Calculated properties

According to r²SCAN, Na2CoS2 (space group No. 72) has a magnetic moment of 0.00 μB/formula unit.
According to SOGGA, Fe3Ni (space group Immm) has a total spin moment of 8.27 μB/formula unit.
According to r2SCAN+rVV10, FeTeCl7 (space group No. 1) has a total magnetic moment of 0.00 μB/formula unit.
According to r2SCAN+D4, BiHgO2Br (space group No. 60) has a M_tot per f.u. of 0.00 Bohr magnetons.
According to r²SCAN, Re3BC (space group No. 164) has a total spin moment of 0.00 μB/formula unit.
At the r2SCAN+U level, K5NiGe2O8 (space group No. 9) (remark: the magnetic order is undecided) shows a total magnetic moment of 1.00 μB per formula unit.
According to r²SCAN, Sc2FeRuRh4B2 (space group No. 127) has a magnetic moment per formula unit of 4.34 μB.
According to r2SCAN+rVV10, CoNi (space group No. 221) has a net moment per formula unit of 2.62 μB.
According to r2SCAN+rVV10, CsRh2Ge2 (space group No. 139) has a total spin moment of 0.00 μB/formula unit.
According to r²SCAN, CePdF6 (space group P-31c) has a total spin moment per formula unit of 0.00 μB.
At the r²SCAN level, YRh2B2C (space group No. 139) shows a net magnetic moment of 0.00 μB per formula unit.
According to r²SCAN, LiRhIn2 (space group No. 225) has a total magnetic moment per formula unit of 0.00 μB.
According to r²SCAN, Yb2NiZnSn2 (space group No. 26) has a total magnetic moment of 0.00 μB/formula unit.
According to r²SCAN, B5C2N5 (space group No. 13) has a total magnetic moment per formula unit of 0.00 μB.
At the r²SCAN level, MgPd2Au (space group No. 225) shows a net magnetic moment of 0.00 μB/formula unit.
At the GGA-PBEsol level, Ti17CrO3 (space group No. 160) shows a magnetic moment of 0.00 μB/formula unit.
According to RPBE, brownmillerite dicalcium ferrite (remark: in its own antiferromagnetic order) has a total magnetic moment of 0.00 μB per formula unit.
At the r²SCAN level, Hf2CoSb (space group No. 11) shows a net moment of 0.00 μB/formula unit.
At the r²SCAN level, hafnium diantimonide (HfSb2) (space group No. 12) shows a magnetic moment of 0.00 μB/formula unit.
At the HSE level, Zn3W2O9 (space group No. 11) shows a magnetic moment of 0.00 μB per formula unit.
At the PBE+U level, BaFe7O9 (space group Pmm2) (remark: another spin order may be lower) shows a magnetic moment per formula unit of 3.88 μB.
According to GGA-PBEsol, MgNi5As2 (space group Immm) has a net magnetisation of 0.00 μB per formula unit.
According to r²SCAN, Li3LaBi2 (space group No. 164) has a net magnetic moment of 0.00 μB/formula unit.
At the r²SCAN level, Ta2Ni2Pt (space group I4/mmm) shows a net magnetisation of 0.00 μB per formula unit.
At the r2SCAN+rVV10 level, BiRuO4 (space group No. 5) shows a M_tot per f.u. of 0.00 Bohr magnetons.
According to r²SCAN, Sc2MgC (space group No. 194) has a total magnetic moment of 0.00 μB/formula unit.
At the r²SCAN level, Ge7Nb3N12 (space group No. 193) shows a magnetic moment of 0.00 μB/formula unit.
At the r²SCAN level, Ba2TiPoO6 (space group R-3) shows a magnetic moment per formula unit of 0.00 μB.
According to r2SCAN+rVV10, MgInGaTe4 (space group No. 82) has a net magnetisation of 0.00 μB per formula unit.
At the r2SCAN+rVV10 level, GeSe2 (space group R-3m) shows a magnetic moment of 0.00 μB per formula unit.
According to r²SCAN, Cu3ZnMn2Ge2Se8 (space group P-4) has a total spin moment of 9.02 μB per formula unit.
According to r2SCAN+U, nickel stannate (NiSnO3) (space group No. 148) has a net magnetisation of 0.00 μB per formula unit.